Computed values

At the r2SCAN+rVV10 shifted to the HSE06 gap level, Hg3RbCl7 [#12] shows an onset of direct absorption at 1 per μm of 3.72 eV, a calculated onset above band gap of 0.25 eV, an onset of direct absorption at 10 per μm of 4.28 eV, a direct absorption at 589 nm of 0.00 per μm and an efficiency of an ideal solar cell 0.5 μm thick by direct absorption of 0.5 %.
At the r²SCAN level, Ag2Sc2HfS6 [P-31m] shows a hole mass (in the ab plane) of 0.76 m_e and a hole mass (along c) of 0.40 m_e.
At the r²SCAN level, ZnIrCa2N [#123] shows a mean Bader charge (Ca) of 1.37 e, a mean Bader charge (Ir) of -0.53 e, a mean Bader charge (Zn) of -0.84 e and a mean Bader charge (N) of -1.38 e.
At the DFT-LDA level, Mo3TiSe2Te6 [#156] (-1% uniaxial strain along [1-100]) shows a density of states within about 0.4 eV of the Fermi level of 0.327 states/eV per atom.
According to r2SCAN + spin-orbit coupling, electrons in Ba7Cl2F12 [P-6] has a Seebeck coefficient at 300 K (doping 1e+18 per cm³) of -442 μV/K, a Seebeck coefficient at 300 K (doping 1e+19 per cm³) of -249 μV/K and a Seebeck coefficient at 300 K (doping 1e+20 per cm³) of -90 μV/K.
According to optB88-vdW, AlGa4N3P2(100) [#5] (11.5 Å film) has a calculated band gap of 0.52 eV.
At the r²SCAN level, the nitrogen-gallium pair (N_O–Ga_i) in β-gallium oxide (remark: N_O–Ga_i(+4) may not be converged) shows a transition level above valence band (+4/+2) of -0.27 eV.
At the GGA-PBEsol level, Zn3CdS2Se2 [#38] shows a mean electron mass of 0.11 electron masses.
At the HSE level, PdBrCl [#14] shows a calculated band gap of 2.25 eV.
At the r²SCAN level, F 1s core-level photoemission in rhombohedral lanthanum oxyfluoride [#166] (reference: LiF, in space group 225) shows a binding energy shift of 1.40 eV, an initial state part of the shift of 2.82 eV and a screening part of the shift of -1.43 eV.
According to GGA-PBEsol, Cd3BeS4 [#121] (+2% uniaxial strain along [110]) has a volume of 21.6 Å³ per atom.
At the Boltzmann equation in r2SCAN+U level, mullite-type Mn2YO5 (remark: without scattering by spins) shows a ratio of the best direction's lattice thermal conductivity to the worst's at 300 K by the Boltzmann equation in r2SCAN+U of 1.71, a lattice thermal conductivity in its worst direction at 300 K by the Boltzmann equation in r2SCAN+U of 8.01 W/(m K) and a mean lattice thermal conductivity in r2SCAN+U at 300 K of 10.92 W/(m K).
According to HSE, fluorine substituting for sulfur in kermesite (antimony oxysulfide) [#2] (site 2i at 0.49 0.21 0.81) has a transition level above valence band (+1/-1) of 1.76 eV and a transition level below conduction band (+1/-1) of 0.19 eV.
At the vdW-DF-C09 level, TiBa2LiO6 [#225] (remark: doubtful: a missing or small moment may come from starting with too little spin, or none) shows a net moment of 0.00 μB per atom.
According to r²SCAN, OsSrBa2O6 [#2] has a net moment of 0.00 μB per atom.
At the HSE level, α-MnC2O4·2H2O(20-1) (terminated by 2 H over O and MnC2O4, from the bulk band edges) shows a surface ionization energy of 5.36 eV.
At the r2SCAN+U level, ZrCoSbO6 [#102] shows a Neel temperature of 4.6 K, a mean field temperature of 55 K and a Curie Weiss temperature of -59 K.
At the r²SCAN level, potassium perruthenate [#88] (remark: without LO-TO splitting) shows a top optical phonon of 906 cm⁻¹.
According to PBE0, Ag on Zn's site next to N on O's site in wurtzite ZnO [P63mc] has a transition level above valence band (+3/+2) of 0.62 eV, a transition level above valence band (+2/0) of 1.33 eV and a transition level above valence band (0/-1) of 1.63 eV.
At the r2SCAN+rVV10 level, C12H12O6P2 [#14] shows a mean Bader basin volume (C) of 10.9 Å³, a mean Bader basin volume (H) of 4.2 Å³, a mean Bader basin volume (P) of 3.4 Å³ and a mean Bader basin volume (O) of 17.5 Å³.
According to HSE06 + spin-orbit coupling, n-type carriers in thenardite-type silver sulfate has a Seebeck coefficient at 600 K (doping 1e+18 per cm³) of -489 μV/K, a Seebeck coefficient at 600 K (doping 1e+19 per cm³) of -294 μV/K and a Seebeck coefficient at 600 K (doping 1e+20 per cm³) of -121 μV/K.
According to r²SCAN, AlZn10Ca2 [#58] has a plasma frequency of 3.96 eV, a rms Fermi velocity of 6.55 ×10⁵ m/s, a resistivity times mean free path of 21.7 ×10⁻¹⁶ Ω m², a lowest plasma frequency of 3.70 eV, a highest plasma frequency of 4.23 eV and a resistivity times mean free path along best axis of 19.7 ×10⁻¹⁶ Ω m².
At the r2SCAN+U and HSE06 level, NiCr2O4 [I41/amd] shows an electronic permittivity of 4.69, an ionic permittivity of 4.75, a refractive index of 2.16, a birefringence of 0.017, a reflectance below the gap of 0.135 and an electronic polarisability of 9.51 Å³ per formula unit.
At the r²SCAN level, Ag4ScLa5 [#123] shows a shear modulus of 18.4 GPa, a Young's modulus of 49.3 GPa, a Poisson ratio of 0.34, a density of 6.82 g/cm³, a hydrostatic bulk modulus of 50.2 GPa and a universal anisotropy index of 0.46.